Computed values

Compound	Space group	Case	Method	Remark	Result
PtICl3	C2/m	-	r2SCAN+rVV10	-	energy above hull 0.0 meV/atom; cohesive energy 2.85 eV/atom; density 5.70 g/cm³; formation energy with spin-orbit coupling -0.556 eV/atom
ScZrAuIn	P4mm	-	r2SCAN	-	quadrupole coupling size (Zr) 17.4 MHz; highest NQR line (Zr) 5.22 MHz; field gradient Vzz (In) -12.9 ×10²¹ V/m²; field gradient's asymmetry (In) 0.00; quadrupole coupling size (In) 241 MHz; highest NQR line (In) 40.1 MHz
RuP3O9	P21/c	-	r2SCAN	-	hole mass (along c) 4.7 m_e; hole mass (along b) 13 m_e
GaAlAsSb	Cc	-	r2SCAN	-	lowest optical phonon at the zone centre (negative if imaginary) 74.96 cm⁻¹
Al3Zn7	C2/m	-	r2SCAN	-	density 5.977 g/cm³; mean distance to the nearest neighbour 2.720 Å; lattice constant a 14.37 Å; lattice constant b 3.892 Å; lattice constant c 5.453 Å; β of the conventional cell 101.1 °
CdMn7In16O32	Cm	-	r2SCAN+U	-	largest atomic moment 4.15 μB; magnetisation 0.08 T; lead of parallel spins over the best other order -9 meV per magnetic atom
2H-MoS2	P63/mmc	Cl on S's site next to N on S's site	HSE06	-	binding energy (positive if they attract) (Cl_S(+1) + N_S(-1) → Cl_S–N_S(0)) 0.71 eV; binding energy (positive if they attract) (Cl_S(0) + N_S(-1) → Cl_S–N_S(-1)) 0.28 eV
Zn2HfMg	P4/mmm	-	r2SCAN	-	elastic constant (C11) 183 GPa; elastic constant (C12) 13.9 GPa; elastic constant (C13) 80.4 GPa; elastic constant (C33) 132 GPa; elastic constant (C44) 86.9 GPa; elastic constant (C66) 44.5 GPa
BaFeNiAs2	I-4m2	-	r2SCAN+SOC	-	magnetic anisotropy constant -0.44 MJ/m³; magnetic anisotropy energy -0.28 meV per magnetic atom
Ga7P3As3Sb	R3m	+2.4% uniaxial strain along [0001], other dimensions held	r2SCAN	-	lowest optical phonon at the zone centre (negative if imaginary) 36.14 cm⁻¹
Na2In2TeS6	C2/m	-	r2SCAN	-	energy above hull 32 meV/atom; cohesive energy 3.22 eV/atom; density 3.86 g/cm³; formation energy with spin-orbit coupling -0.768 eV/atom
C11H9Cl2N3O	P-1	-	r2SCAN+rVV10 shifted to the HSE06 gap	-	onset of direct absorption at 1 per μm 3.85 eV; calculated onset above band gap 0.04 eV; onset of direct absorption at 10 per μm 4.31 eV; direct absorption at 589 nm 0.00 per μm; efficiency of an ideal solar cell 0.5 μm thick by direct absorption 0.2 %
Zn2CuTa	P4mm	-	r2SCAN	-	interband ε2 (3 eV) 19; interband ε2 (5 eV) 11
NaMnSe2O8	C2/m	-	r2SCAN	-	field gradient Vzz (Na) -1.05 ×10²¹ V/m²; field gradient's asymmetry (Na) 0.45; quadrupole coupling size (Na) 2.63 MHz; highest NQR line (Na) 1.36 MHz; field gradient Vzz (Mn) 5.94 ×10²¹ V/m²; field gradient's asymmetry (Mn) 0.11
SnCoMn2	Imm2	-	r2SCAN+SOC	-	orbital moments (spins along a, Co) 0.070 μB; orbital moments (spins along b, Co) 0.063 μB
rock-salt YbS	Fm-3m	-	vdW-DF-cx	-	elastic constant C33 195 GPa; elastic constant C44 39.8 GPa; elastic constant C66 39.8 GPa
NiPtAl	I4mm	-	r2SCAN	-	plasma frequency 5.88 eV; rms Fermi velocity 6.50 ×10⁵ m/s; resistivity times mean free path 9.74 ×10⁻¹⁶ Ω m²; lowest plasma frequency 5.81 eV; highest plasma frequency 6.02 eV; resistivity times mean free path along best axis 9.71 ×10⁻¹⁶ Ω m²
Sb2CrO2Se3	I4/mmm	-	LDA	doubtful: it includes the strain energy of another functional's geometry	formation energy -0.68 eV per atom
Ti3PbO7	P21/m	-	r2SCAN	-	rms displacement at 298 K (O, a) 0.080 Å; rms displacement at 298 K (O, b) 0.084 Å; rms displacement at 298 K (O, c) 0.079 Å
TlRbGeS3	C2/m	-	HSE06	-	calculated least direct gap 2.96 eV; calculated band gap with spin-orbit coupling 2.51 eV; calculated least direct gap with spin-orbit coupling 2.92 eV
MnP-type PdGe	Pnma	-	PBE	-	formation energy -0.45 eV per atom
Co5HfB2	Immm	-	r2SCAN	-	magnetisation 0.83 T; spin polarisation at Fermi level -42 %
BiIr2Mg8	Cm	-	r2SCAN	-	field gradient Vzz (Bi) 9.60 ×10²¹ V/m²; quadrupole coupling size (Bi) 97.9 MHz; highest NQR line (Bi) 16.3 MHz
amorphous Si37Ti32Nb31 oxide	-	-	r2SCAN+rVV10	a learned potential made the glass	Cahill-Pohl minimum thermal conductivity at 300 K 0.92 W/(m K); Cahill-Pohl minimum thermal conductivity at high temperature 1.0 W/(m K); longitudinal speed of sound 4.88 km/s; transverse speed of sound 2.81 km/s
MgGeP2(001) (I-42d)/InP(100) (F-43m) interface	-	-	r2SCAN+rVV10	-	shortest distance across 2.34 Å
Nb2TaO7F	Cmmm	-	r2SCAN	has imaginary modes; without LO-TO splitting	highest zone-center phonon 879 cm⁻¹
Al3IrLa	I4mm	-	r2SCAN	-	lattice constant a 4.300 Å; lattice constant c 10.91 Å; density 6.787 g/cm³; mean distance to the nearest neighbour 2.623 Å; shortest distance between two atoms 2.460 Å
K3S3O11H	P21/c	-	r2SCAN	-	electron effective mass 0.62 electron masses
Al2GaN3	I-4m2	under 6 GPa	r2SCAN	-	lowest optical phonon at the zone centre (negative if imaginary) 218.2 cm⁻¹; mean lattice thermal conductivity at 300 K 153.0 W/(m K); lattice thermal conductivity across the c axis at 300 K 183.0 W/(m K); mean lattice thermal conductivity at 300 K with a single isotope of each element 161.6 W/(m K)
In3Al2NAs4	Cm	-	PBEsol	-	volume 22.8 Å³ per atom
GaCu2NdSr2O7	Ima2	-	r2SCAN+U	-	electrons per atom (filled shells, Ga 4p) 0.8; band centre from the valence band top (filled shells, Ga 4p) -3.16 eV; electrons per atom (filled shells, O 2p) 5.1; band centre from the valence band top (filled shells, O 2p) -2.32 eV
LaCoAlGa	Cmc21	on the lattice of YCoAlGa	HSE06	-	density of states within about 0.2 eV of the Fermi level 0.398 states/eV per atom